Computed values

rev-vdW-DF2 run on NNa₂ (Imm2, #44) finished: net magnetic moment = 0.00 μB/formula unit
r2SCANh run on Fr₂I₅MoO (I4mm, #107) (remark: not the ground state) finished: net magnetic moment = 1.00 μB/formula unit
DFT (r2SCAN) run on C₈Hf₁₂Sb₈Tl (R-3m, #166) finished: net magnetic moment = 0.00 μB/formula unit
PBEsol+U+SOC run on Ag₂Ge₂Sm (I4/mmm, #139) (remark: other calculations of this phase find no net moment) finished: net magnetic moment = 5.92 μB/formula unit
DFT (PBEsol) run on BrCl₅In₂V (I4mm, #107) (remark: another spin order may be lower) finished: net magnetic moment = 1.00 μB/formula unit
r2SCAN+rVV10 run on CrNb₂Se₄ (P-3m1, #164) finished: net magnetic moment = 0.00 μB/formula unit
r2SCAN+rVV10 run on Bi₄Se₃Te₃ (R3m, #160) finished: net magnetic moment = 0.00 μB/formula unit
DFT (r2SCAN) run on CoHf₄P (Fdd2, #43) finished: net magnetic moment = 0.00 μB/formula unit
DFT (r2SCAN) run on Cu₂Mn₂Ni (P4₂/m, #84) finished: net magnetic moment = 0.00 μB/formula unit
DFT (PBEsol) run on Mg₂Pd₂Sn (R-3m, #166) finished: net magnetic moment = 0.00 μB/formula unit
hybrid DFT (HSE06) run on Ag8GaAl7O16 (P-3m1) finished: net magnetic moment = 0.00 μB/formula unit
vdW-DF3-opt2 run on C15 Cr₂Nb (Fd-3m, #227) finished: net magnetic moment = 0.00 μB/formula unit